Calculated properties

calcium copper phosphide Ca4Cu5P6 (space group Cmcm, orthorhombic)
functional: r²SCAN
E_hull: 50 meV atom⁻¹
cohesive energy: 4.00 eV atom⁻¹
DOS at the Fermi level: 0.39 per eV per atom
Sommerfeld parameter γ from the bare DOS at EF: 13.8 mJ/(mol K²)
mass density: 4.15 g cm⁻³

rhodium platinum boride RhPt3B2 (space group Pm, monoclinic)
functional: r²SCAN
E_hull: 24 meV atom⁻¹
cohesive energy: 6.12 eV atom⁻¹
DOS at the Fermi level: 0.30 per eV per atom
Sommerfeld parameter γ from the bare DOS at EF: 4.26 mJ/(mol K²)
mass density: 15.4 g cm⁻³
DFT+SOC formation energy: -0.276 eV atom⁻¹